DFT results

## Ag2MgSnS4 in P-42m
r2SCAN meta-GGA results
maximum TSM electromechanical coupling k²: 4.6 %
largest thin-film piezoelectric coefficient e_31,f: 0.32 C/m2
maximum piezoelectric energy-harvesting figure of merit (FOM): 1.4 GPa

## cubic Tm4NiHg (110) surface in F-43m, no spin
r2SCAN meta-GGA results
vacuum work function: 3.5 eV

## monoclinic Pb2MgBr6 in C2/m
r2SCAN+rVV10 results
E above hull: 27 meV atom⁻¹
cohesive energy E_c: 3.13 eV/atom
crystallographic density D_x: 5.70 g/cc
formation enthalpy with spin-orbit coupling: -1.183 eV/atom

## monoclinic Rb3VBr6 in P21/c
r2SCAN+U+rVV10 results
formation energy: -1.6 eV/atom

## La2C2F in C2/c
r2SCAN meta-GGA results
fluorine electric field gradient (V_zz): -1.60 ×10²¹ V/m²
F-site field-gradient asymmetry parameter: 0.53

## monoclinic Ga2Al2GeO8 in C2/m
r2SCAN meta-GGA results
formation energy: -2.5 eV/atom

## dolomite-type SrSn(BO3)2 in R-3, p-type carriers
HSE06 + SOC results
Seebeck coefficient at 900 K and a carrier concentration of 1e+18 cm⁻³: 866 μV/K
Seebeck coefficient at 900 K and a carrier concentration of 1e+19 cm⁻³: 667 μV/K
Seebeck coefficient at 900 K and a carrier concentration of 1e+20 cm⁻³: 469 μV/K
Seebeck coefficient at 900 K and a carrier concentration of 1e+21 cm⁻³: 272 μV/K

## orthorhombic TaNb2MoCo2 in Fmm2
r2SCAN meta-GGA results
volume: 15 A^3/atom

## orthorhombic ScAsS3 in Pnma, point defect Nd_{Sc}, in the growth that favours it most
r2SCAN+rVV10 with HSE06 band edges results
charge-state +2 formation energy (E_F at the VB maximum): 1.85 eV
charge-state 0 formation energy (E_F at the VB maximum): 1.10 eV

## P-3m1 Ge2Sb2Te5(0001) grown on Pna21 ZnSiN2(010)
r2SCAN+rVV10 with HSE06 band edges results
valence band offset (Ge2Sb2Te5 relative to ZnSiN2): 1.82 eV
conduction band offset (Ge2Sb2Te5 relative to ZnSiN2): -2.73 eV

## monoclinic Co(NO3)2·2H2O in P21/c
r2SCAN+U+rVV10 results
crystallographic density D_x: 2.60 g/cc
energy relative to competing phases: -17 meV atom⁻¹

## trigonal MgZn2F6 in P-31m, at 4 GPa
GGA-PBEsol results
low-frequency dielectric constant: 7

## trigonal Sr2Zn2O2SeS in P3m1, electrons in the conduction band
HSE06 + SOC results
maximum power factor divided by relaxation time at 300 K: 2.3 ×10¹⁰ W/(m K² s)
maximum power factor divided by relaxation time at 600 K: 6.5 ×10¹⁰ W/(m K² s)
maximum power factor divided by relaxation time at 900 K: 11 ×10¹⁰ W/(m K² s)

## Ca2Zn6Sn3 in P-62m
r2SCAN meta-GGA results
real dielectric function ε_1(633 nm): 16
dielectric loss factor ε″ at 633 nm wavelength: 23

## MoO2 in P63/mmc, temperature: 300
Boltzmann equation in r2SCAN+D4 results
direction-averaged lattice thermal conductivity κ_L at 300 K from dispersion-corrected r2SCAN: 143.5 W/m-K
lattice thermal conductivity along the least conductive direction at 300 K (BTE, r2SCAN): 3.01 W/m-K
κ_L anisotropy (max/min) at 300 K from the r²SCAN phonon BTE: 70.94
average phonon linewidth-to-frequency ratio at 300 K from the Boltzmann transport equation with r2SCAN: 0.37 %
ratio of coherence conductivity κ_c to total lattice thermal conductivity κ_L at 300 K (BTE with the r2SCAN functional): 0.03 %

## tetragonal thorium oxyselenide (ThOSe) in P4/nmm, point defect Th_{i}
r2SCAN with HSE06 band edges results
remark: further charges may be stable
ZPL (h⁺ capture at q = +3): 1.18 eV
lattice reorganization energy λ (h⁺ capture, initial q = +3): 0.68 eV
mean phonon energy E_ph for capture of a hole by the +3 charge state: 17 meV
S (Huang–Rhys, lower bound) for h⁺ capture at q = +3: 40.0
classical activation barrier to radiationless hole capture at a centre of charge +3: 0.09 eV
luminescence band maximum for radiative capture of a hole by the defect with charge +3: 0.49 eV

## triclinic Ti4N5 (1-10) surface in P-1
r2SCAN meta-GGA results
vacuum work function: 3.7 eV

## monoclinic Ba2CaFeV2F14 in C2/c
r2SCAN+U results
occupation n_5p per Ba atom: 6.0
normalized first moment of the occupied Ba 5p projected density of states about the VBM: -12.07 eV
occupation n_3d per Fe atom: 6.1
normalized first moment of the occupied Fe 3d projected density of states about the VBM: -3.19 eV
occupation n_3d per V atom: 2.9
normalized first moment of the occupied V 3d projected density of states about the VBM: -2.80 eV

## monoclinic HfO2 in P21/c, Lu on Hf's site next to N on O's site
HSE06 hybrid DFT results
remark: the host may rearrange around Lu_Hf–N_O(+2); the host may rearrange around Lu_Hf–N_O(+1)
transition level ε(2+/1+) measured from the VBM: 1.63 eV
transition level ε(2+/1+) measured down from the CBM: 4.06 eV

## tetragonal La2Ti2O5S2 in I4/mmm, electrons in the conduction band
HSE06 + SOC results
Seebeck coefficient at 300 K and a carrier concentration of 1e+18 cm⁻³: -560 μV/K
Seebeck coefficient at 300 K and a carrier concentration of 1e+19 cm⁻³: -362 μV/K
Seebeck coefficient at 300 K and a carrier concentration of 1e+20 cm⁻³: -171 μV/K
Seebeck coefficient at 300 K and a carrier concentration of 1e+21 cm⁻³: -29 μV/K

## tetragonal Ba2Ag4Bi3Sb in P-4m2
r2SCAN+rVV10 results
Im ε_inter at ħω = 3 eV: 14
Im ε_inter at ħω = 5 eV: 6.8

## Al3Sn(BO3)4 in R32
r2SCAN meta-GGA results
volume: 9 A^3/atom

## triclinic Hg8Bi in P-1
r2SCAN+rVV10 results
hyperbolic bandwidth: 0.00 eV
C*_ab: 4
CIELAB lightness: 86
red–green coordinate a*: 3
color coordinate b*: 2
lowest principal plasma energy: 5.60 eV

## monoclinic K4InBr2Cl3 in C2/m
vdW-DF2 results
remark: doubtful: it includes the strain energy of another functional's geometry
formation energy: -2.1 eV/atom

## trigonal VNbCSn in P-3m1
HSE06 hybrid DFT results
computed band gap: 0.0 eV

## Zr5Sb4 in P63/mcm, interstitial O
r2SCAN meta-GGA results
interstitial oxygen binding energy: 2.93 eV
excess volume of the cell with one added O atom over the pristine cell: 17.1 Å^3
ΔM_tot of the cell on adding one O atom: 0.00 μB

## cubic FeZrF6
v2-sregTM results
computed band gap: 0.0 eV

## alpha-spodumene (LiAlSi2O6), point defect Ni_{Li}
DD-RSH-CAM results
transition level ε(3+/1+) measured from the VBM: 0.63 eV
transition level ε(3+/1+) measured down from the CBM: 9.34 eV
transition level ε(1+/0) measured from the VBM: 7.28 eV
transition level ε(1+/0) measured down from the CBM: 2.69 eV

## monoclinic Ag2SbCl8 in C2/m
r2SCAN+rVV10 results
orbital-resolved DOS at E_F for Ag 4d (eV⁻¹ per Ag atom): 0.22
orbital-resolved DOS at E_F for Sb 5s (eV⁻¹ per Sb atom): 0.032
orbital-resolved DOS at E_F for Sb 5p (eV⁻¹ per Sb atom): 0.008
orbital-resolved DOS at E_F for Cl 3p (eV⁻¹ per Cl atom): 0.14

## La2Ni2Zn in Immm
r2SCAN meta-GGA results
occupation n_5d per La atom: 2.6
DOS-weighted average of E − E_F over occupied La 5d states: -2.07 eV
occupation n_4f per La atom: 0.2
DOS-weighted average of E − E_F over occupied La 4f states: -1.56 eV
occupation n_3d per Ni atom: 8.9
DOS-weighted average of E − E_F over occupied Ni 3d states: -1.86 eV

## orthorhombic V5AlC2 in Immm
r2SCAN meta-GGA results
real dielectric function ε_1(633 nm): 2.5
dielectric loss factor ε″ at 633 nm wavelength: 24

## orthorhombic La2MgMnSe5 in Cmc21
r2SCAN meta-GGA results
occupation n_5d per La atom: 1.7
occupation n_4f per La atom: 0.2
normalized first moment of the occupied La 4f projected density of states about the VBM: -1.61 eV
occupation n_3d per Mn atom: 5.3
normalized first moment of the occupied Mn 3d projected density of states about the VBM: -2.49 eV
occupation n_4p per Se atom: 4.9